First-principles data

At the r2SCAN level, monoclinic ReBaN3 [C2/c] shows a computed minimum direct band gap with spin-orbit coupling of 2.17 eV.
According to r2SCAN+rVV10, monoclinic In2Tl3KBr6 [C2/m] has a computed minimum direct band gap with spin-orbit coupling of 2.05 eV.
According to r2SCAN+rVV10, K2SnBr6 [P4/mnc] has a computed minimum direct band gap with spin-orbit coupling of 1.86 eV.
At the r2SCAN level, orthorhombic BiBO3 [Pna2_1] shows a computed minimum direct band gap with spin-orbit coupling of 3.18 eV.
According to r2SCAN+rVV10, CdZnTe2 [I-42d] has a computed minimum direct band gap with spin-orbit coupling of 1.19 eV.
According to r2SCAN+rVV10, tetragonal Sn2ZnCdAs4 [I-4] has a computed minimum direct band gap with spin-orbit coupling of 0.06 eV.
According to r2SCAN+rVV10, monoclinic RhCs3I6 [C2/m] has a computed minimum direct band gap with spin-orbit coupling of 1.53 eV.
According to r2SCAN+rVV10, monoclinic SnCdSbP [Cc] has a computed minimum direct band gap with spin-orbit coupling of 0.22 eV.
According to r2SCAN, monoclinic Tl3KCs2F6 [C2/m] has a computed minimum direct band gap with spin-orbit coupling of 3.67 eV.
At the r2SCAN level, rhombohedral HfU3Rb2O12 [R-3m] shows a computed minimum direct band gap with spin-orbit coupling of 1.68 eV.
According to r2SCAN+rVV10, tetragonal SbCl3F2 [I4] has a computed minimum direct band gap with spin-orbit coupling of 2.28 eV.
According to r2SCAN+rVV10, CsAuSnS3 [C2/m] has a computed minimum direct band gap with spin-orbit coupling of 1.93 eV.
According to r2SCAN+rVV10, monoclinic WAs2O8 [C2/m] has a computed minimum direct band gap with spin-orbit coupling of 2.98 eV.
According to r2SCAN+rVV10, HfI2Br2 [P2/c] has a computed minimum direct band gap with spin-orbit coupling of 2.55 eV.